| Compound | Space group | System | Method | Result |
|---|---|---|---|---|
| La21Co8Sn7C12 | #225 | - | r2SCAN | energy above the convex hull 0.0 meV atom⁻¹; atomization energy per atom 5.40 eV/atom; D(E_F) 0.51 per eV per atom; unrenormalised electronic heat capacity coefficient 57.6 mJ/(mol K²); ρ 6.50 g/cm3; E_form (SOC) -0.518 eV/atom |
| BaLaBiFeO6 | #8 | - | r²SCAN+U | energy above the convex hull 99 meV atom⁻¹; D(E_F) 0.08 per eV per atom; unrenormalised electronic heat capacity coefficient 1.8 mJ/(mol K²); ρ 7.39 g/cm3; E_form (SOC) -2.319 eV/atom |
| GaAl2N3 | #36 | - | PET-OMAD-S (machine-learned potential) | lowest zone-centre optic mode frequency (negative when imaginary) 168.5 cm-1; mean coefficient of linear thermal expansion at T = 300 K 3.417 ppm/°C; Grüneisen coefficient at a temperature of 300 K 0.782; Cp (300 K) 97.80 J/(mol K); third-law entropy at 298.15 K 74.76 J/(mol K) |
| Y5Ir4Pd | #123 | - | r2SCAN | energy above the convex hull 6 meV atom⁻¹; atomization energy per atom 6.20 eV/atom; D(E_F) 0.35 per eV per atom; unrenormalised electronic heat capacity coefficient 8.2 mJ/(mol K²); ρ 10.84 g/cm3; E_form (SOC) -0.860 eV/atom |
| Co3Mn10N13 | #160 | - | r²SCAN, harmonic, at constant volume | C_V(298 K) from r2SCAN harmonic phonons 517 J/(mol K) |
| La2SnBi4 | I4/mmm | - | r²SCAN+rVV10 | energy above the convex hull 108 meV atom⁻¹; atomization energy per atom 3.81 eV/atom; D(E_F) 0.59 per eV per atom; unrenormalised electronic heat capacity coefficient 9.73 mJ/(mol K²); ρ 8.90 g/cm3; E_form (SOC) -0.658 eV/atom |
| Sr2CuO3 | #71 | -2% biaxial strain in the (010) plane | PBEsol+DMFT | electronic heat capacity coefficient 2.472 mJ/(mol K²) |
| K3U2HfS6 | C2/m | - | r2SCAN | energy above the convex hull 30 meV atom⁻¹; atomization energy per atom 4.88 eV/atom; D(E_F) 0.35 per eV per atom; unrenormalised electronic heat capacity coefficient 9.7 mJ/(mol K²); ρ 5.28 g/cm3; E_form (SOC) -1.735 eV/atom |
| AuCd-type MoPt | - | -1% uniaxial strain along [001] | PBEsol+DMFT | electronic heat capacity coefficient 4.330 mJ/(mol K²) |
| W2Co3Ir3 | #6 | - | r2SCAN | energy above the convex hull 50 meV atom⁻¹; atomization energy per atom 6.60 eV/atom; D(E_F) 0.49 per eV per atom; unrenormalised electronic heat capacity coefficient 9.36 mJ/(mol K²); ρ 17.62 g/cm3; E_form (SOC) -0.162 eV/atom |
| DyCuCd | #189 | - | r2SCAN | heat capacity at constant volume (50 K) 37.5 J/(mol K); heat capacity at constant volume (100 K) 60.9 J/(mol K); heat capacity at constant volume (200 K) 70.8 J/(mol K); heat capacity at constant volume (298 K) 72.9 J/(mol K); heat capacity at constant volume (600 K) 74.4 J/(mol K); heat capacity at constant volume (1000 K) 74.7 J/(mol K) |
| CrZnAl2 | #123 | - | r2SCAN | energy above the convex hull 31 meV atom⁻¹; atomization energy per atom 3.17 eV/atom; D(E_F) 0.33 per eV per atom; unrenormalised electronic heat capacity coefficient 3.12 mJ/(mol K²); ρ 4.92 g/cm3 |
| Zr2FeCoNi2GaAl | #25 | - | PBEsol+DMFT | electronic heat capacity coefficient 25.688 mJ/(mol K²) |
| CoAlSi | #11 | - | PBEsol+DMFT | electronic heat capacity coefficient 4.137 mJ/(mol K²) |
| WMnRh6 | #123 | - | r2SCAN | energy above the convex hull 0.0 meV atom⁻¹; atomization energy per atom 5.76 eV/atom; D(E_F) 0.67 per eV per atom; unrenormalised electronic heat capacity coefficient 12.64 mJ/(mol K²); ρ 12.76 g/cm3; E_form (SOC) -0.275 eV/atom |
| CaMoO3 | #14 | - | r²SCAN+U | heat capacity at constant volume (50 K) 10.5 J/(mol K); heat capacity at constant volume (100 K) 39.0 J/(mol K); heat capacity at constant volume (200 K) 79.0 J/(mol K); heat capacity at constant volume (298 K) 98.0 J/(mol K); heat capacity at constant volume (600 K) 116.5 J/(mol K); heat capacity at constant volume (1000 K) 121.5 J/(mol K) |